First-principles data

We ran r2SCAN with HSE06 band edges on a substitutional fluorine impurity at the oxygen site in cubic inverse perovskite Ca3GeO (under the most favorable growth conditions for the defect) (remark: further charges may be stable) and found that its defect formation energy with EF halfway between the VBM and CBM is 0.78 eV.

When Li on Zn's site in ZnGa3ON3 (space group P1) (site 1a at 0.16 0.82 0.25, in equilibrium with the phases into which the crystal would decompose) is calculated with r2SCAN with HSE06 band edges (remark: further charges may be stable), the defect formation energy with EF halfway between the VBM and CBM is 1.81 eV.

When a substitutional lithium impurity at the magnesium site in Mg2SiSe4 (space group Pnma, #62) (4c position, (x, y, z) = (0.23, 0.25, 0.49), growth chemical potentials minimizing the defect's E_form) is calculated with r2SCAN with HSE06 band edges (remark: further charges may be stable), the defect formation energy with EF halfway between the VBM and CBM is -0.25 eV.

When a substitutional tin impurity at the arsenic site in monoclinic cobalt diarsenide (Wyck. 4e, frac. coords 0.35 0.63 0.13, defect's lowest-energy growth limit) is calculated with r2SCAN with HSE06 band edges, the defect formation energy with EF halfway between the VBM and CBM is 0.69 eV.

We ran r2SCAN with HSE06 band edges on Sr vacancy in SrMg3TiN4 (space group I41/a) (in the growth that favours it most) and found that its defect formation energy with EF halfway between the VBM and CBM is 2.43 eV.

When a hydrogen interstitial in scheelite-type strontium chromate (under the most favorable growth conditions for the defect) is calculated with r2SCAN with HSE06 band edges, the defect formation energy with EF halfway between the VBM and CBM is 0.13 eV.

When a molybdenum antisite on the tungsten site in ordered W0.5Mo0.5S2 (space group Amm2, #38) (under the most favorable growth conditions for the defect) is calculated with r2SCAN+rVV10 with HSE06 band edges, the defect formation energy with EF halfway between the VBM and CBM is -0.03 eV.

When a missing scandium atom in double perovskite Ca2ScSbO6 (under the most favorable growth conditions for the defect) is calculated with r2SCAN with HSE06 band edges (remark: further charges may be stable), the defect formation energy with EF halfway between the VBM and CBM is 1.81 eV.